DFT results

* Cu3Au4Al2 (space group C2/m): r2SCAN plasma frequency 6.96 eV, RMS Fermi velocity 10.2 ×10⁵ m/s, interconnect figure of merit ρλ 10.7 ×10⁻¹⁶ Ω m², lowest free-carrier plasma energy 6.56 eV, plasma frequency along the direction where it is highest 7.34 eV, figure of merit ρλ along the optimal transport axis 9.87 ×10⁻¹⁶ Ω m²
* TaNbCo3Ag (space group R3m), lattice fixed to that of TaNbCo3Cu: SevenNet-l3i5 (machine-learned potential) frequency of the lowest Γ-point optical mode (negative values denote imaginary frequencies) -46.26 cm^-1
* LaNiPN (space group P4/nmm): r2SCAN (remark: metallic, and in good metals electrons carry most of the heat) Pugh's ratio B/G 1.80, longitudinal elastic wave velocity (vl) 6.34 km s⁻¹, S-wave velocity VS 3.58 km s⁻¹, average speed of sound 3.98 km s⁻¹, Debye temperature 484 K, theoretical minimum κL 1.3 W/mK
* Y3ScO6 (space group R-3), Zr_Y defect: DD-RSH-CAM 300 K emission peak width (FWHM) for capture of a VBM hole by the 0 charge state 0.74 eV